DFT results

r²SCAN+rVV10 predicts that Mg1 Mn2 Te4 in Fd-3m, no. 227 has a partial DOS of Mn 3d states at E_F per eV and Mn atom of 0.24, a partial DOS of Te 5s states at E_F per eV and Te atom of 0.014 and a partial DOS of Te 5p states at E_F per eV and Te atom of 0.54.
DFT (r2SCAN) gives B2 La2 N2 Ni1 Ru1 in P-4m2, no. 115 a partial DOS of La 5d states at E_F per eV and La atom of 0.28, a partial DOS of La 4f states at E_F per eV and La atom of 0.042, a partial DOS of Ni 3d states at E_F per eV and Ni atom of 0.19, a partial DOS of Ru 4d states at E_F per eV and Ru atom of 0.34, a partial DOS of B 2p states at E_F per eV and B atom of 0.24 and a partial DOS of N 2p states at E_F per eV and N atom of 0.077.
DFT (r2SCAN) gives Au3 Si1 in Pmmn, no. 59 a partial DOS of Au 5d states at E_F per eV and Au atom of 0.082 and a partial DOS of Si 3p states at E_F per eV and Si atom of 0.35.
DFT (r2SCAN) predicts that BaPt2Zn in R-3m has a partial DOS of Ba 5d states at E_F per eV and Ba atom of 0.45, a partial DOS of Pt 5d states at E_F per eV and Pt atom of 0.33 and a partial DOS of Zn 3d states at E_F per eV and Zn atom of 0.020.
DFT (r2SCAN) gives TiCrSi4 in P2 a partial DOS of Ti 3d states at E_F per eV and Ti atom of 0.71, a partial DOS of Cr 3d states at E_F per eV and Cr atom of 0.80 and a partial DOS of Si 3p states at E_F per eV and Si atom of 0.084.
DFT (r2SCAN) gives Al1 In2 Y1 in P4/mmm, no. 123 a partial DOS of Y 4d states at E_F per eV and Y atom of 0.54, a partial DOS of In 5s states at E_F per eV and In atom of 0.12, a partial DOS of In 5p states at E_F per eV and In atom of 0.25 and a partial DOS of Al 3p states at E_F per eV and Al atom of 0.28.
DFT (r2SCAN) gives Nb6VW5 in Immm a partial DOS of Nb 4d states at E_F per eV and Nb atom of 0.51, a partial DOS of V 3d states at E_F per eV and V atom of 1.01 and a partial DOS of W 5d states at E_F per eV and W atom of 0.55.
DFT (r2SCAN) predicts that Hf2 Nb5 Ta1 in I4/mmm, no. 139 has a partial DOS of Hf 5d states at E_F per eV and Hf atom of 1.22, a partial DOS of Ta 5d states at E_F per eV and Ta atom of 1.00 and a partial DOS of Nb 4d states at E_F per eV and Nb atom of 1.26.
DFT (r2SCAN) predicts that Pd6 Sr1 Ti1 in P4/mmm, no. 123 has a partial DOS of Sr 4d states at E_F per eV and Sr atom of 0.33, a partial DOS of Ti 3d states at E_F per eV and Ti atom of 0.70 and a partial DOS of Pd 4d states at E_F per eV and Pd atom of 0.27.
DFT (r2SCAN) predicts that Pd4 Sr1 Y1 in F-43m, no. 216 has a partial DOS of Sr 4d states at E_F per eV and Sr atom of 0.39, a partial DOS of Y 4d states at E_F per eV and Y atom of 0.77 and a partial DOS of Pd 4d states at E_F per eV and Pd atom of 0.30.
DFT (r2SCAN) gives CaNiSi2 in P63/mmc a partial DOS of Ca 3d states at E_F per eV and Ca atom of 0.28, a partial DOS of Ni 3d states at E_F per eV and Ni atom of 0.26 and a partial DOS of Si 3p states at E_F per eV and Si atom of 0.26.
r²SCAN+rVV10 gives As1 Ba1 N1 Sr2 in P4/mmm, no. 123 a partial DOS of Ba 5d states at E_F per eV and Ba atom of 0.003, a partial DOS of Sr 4d states at E_F per eV and Sr atom of 0.005, a partial DOS of As 4s states at E_F per eV and As atom of 0.001, a partial DOS of As 4p states at E_F per eV and As atom of 0.00 and a partial DOS of N 2p states at E_F per eV and N atom of 0.029.
DFT (r2SCAN) predicts that BaCaAg2In2 in P-3m1 has a partial DOS of Ba 5d states at E_F per eV and Ba atom of 0.84, a partial DOS of Ca 3d states at E_F per eV and Ca atom of 0.67, a partial DOS of Ag 4d states at E_F per eV and Ag atom of 0.076, a partial DOS of In 5s states at E_F per eV and In atom of 0.030 and a partial DOS of In 5p states at E_F per eV and In atom of 1.49.
DFT (r2SCAN) gives Fe1 Ni2 Si1 in P4/mmm, no. 123 a partial DOS of Ni 3d states at E_F per eV and Ni atom of 0.41, a partial DOS of Fe 3d states at E_F per eV and Fe atom of 0.42 and a partial DOS of Si 3p states at E_F per eV and Si atom of 0.096.
DFT (r2SCAN) predicts that B3 Mg1 V1 in Cmcm, no. 63 has a partial DOS of V 3d states at E_F per eV and V atom of 0.54 and a partial DOS of B 2p states at E_F per eV and B atom of 0.052.
DFT (r2SCAN) predicts that Ce4 Na1 S5 in I4/m, no. 87 has a partial DOS of Ce 5d states at E_F per eV and Ce atom of 0.74, a partial DOS of Ce 4f states at E_F per eV and Ce atom of 0.55 and a partial DOS of S 3p states at E_F per eV and S atom of 0.036.
DFT (r2SCAN) gives Zr2TiAuO in P4/mmm a partial DOS of Zr 4d states at E_F per eV and Zr atom of 0.76, a partial DOS of Ti 3d states at E_F per eV and Ti atom of 0.58, a partial DOS of Au 5d states at E_F per eV and Au atom of 0.12 and a partial DOS of O 2p states at E_F per eV and O atom of 0.050.
DFT (r2SCAN) gives Hf2 Mg1 in I4/mmm, no. 139 a partial DOS of Hf 5d states at E_F per eV and Hf atom of 0.46.
DFT (r2SCAN) gives monoclinic Cr3Se4 a partial DOS of Cr 3d states at E_F per eV and Cr atom of 0.37 and a partial DOS of Se 4p states at E_F per eV and Se atom of 0.14.
DFT (r2SCAN) gives O6 Os1 Pb2 in P21/c, no. 14 a partial DOS of Pb 6s states at E_F per eV and Pb atom of 0.001, a partial DOS of Pb 6p states at E_F per eV and Pb atom of 0.004, a partial DOS of Os 5d states at E_F per eV and Os atom of 0.035 and a partial DOS of O 2p states at E_F per eV and O atom of 0.004.
DFT (r2SCAN) predicts that Y6Ni2Rh in Immm has a partial DOS of Y 4d states at E_F per eV and Y atom of 0.83, a partial DOS of Ni 3d states at E_F per eV and Ni atom of 0.38 and a partial DOS of Rh 4d states at E_F per eV and Rh atom of 0.22.
DFT (r2SCAN) gives La3Y2TaN6 in C2/m a partial DOS of La 5d states at E_F per eV and La atom of 0.46, a partial DOS of La 4f states at E_F per eV and La atom of 0.073, a partial DOS of Y 4d states at E_F per eV and Y atom of 0.23, a partial DOS of Ta 5d states at E_F per eV and Ta atom of 0.19 and a partial DOS of N 2p states at E_F per eV and N atom of 0.073.
DFT (r2SCAN) predicts that O3 Rh1 Sr1 in I4/mcm, no. 140 has a partial DOS of Sr 4d states at E_F per eV and Sr atom of 0.047, a partial DOS of Rh 4d states at E_F per eV and Rh atom of 0.86 and a partial DOS of O 2p states at E_F per eV and O atom of 0.23.
DFT (r2SCAN) predicts that Al3 Ni4 Y2 in Cmce, no. 64 has a partial DOS of Y 4d states at E_F per eV and Y atom of 0.62, a partial DOS of Ni 3d states at E_F per eV and Ni atom of 0.46 and a partial DOS of Al 3p states at E_F per eV and Al atom of 0.41.